1. SrMo3O6(PO4)2 in P2_1/m: r2SCAN+U (remark: without LO-TO splitting) highest phonon wavenumber at q = 0 (without LO–TO splitting) 1164 cm⁻¹
2. Na4TeO5 in P-1: r²SCAN (remark: without LO-TO splitting) highest phonon wavenumber at q = 0 (without LO–TO splitting) 685 cm⁻¹
3. NbTi2 in Fd-3m: SevenNet-l3i5 (machine-learned potential) (remark: without LO-TO splitting) highest phonon wavenumber at q = 0 (without LO–TO splitting) 219 cm⁻¹
4. VFeF6 in R-3, +2% biaxial strain in the (0001) plane: MACE-MPA-0 (machine-learned potential) (remark: without LO-TO splitting) highest phonon wavenumber at q = 0 (without LO–TO splitting) 507 cm⁻¹
5. La7GdO12 in I2_12_12_1: r²SCAN (remark: without LO-TO splitting) highest phonon wavenumber at q = 0 (without LO–TO splitting) 524 cm⁻¹
6. Ba6Zn7F26 in C2/m: r²SCAN (remark: has imaginary modes; without LO-TO splitting) highest phonon wavenumber at q = 0 (without LO–TO splitting) 495 cm⁻¹
7. Nb3Mo5 in P4/mmm: HSE (remark: without LO-TO splitting) highest phonon wavenumber at q = 0 (without LO–TO splitting) 279 cm⁻¹
8. BiCuOTe in P4/nmm: r²SCAN (remark: without LO-TO splitting) highest phonon wavenumber at q = 0 (without LO–TO splitting) 374 cm⁻¹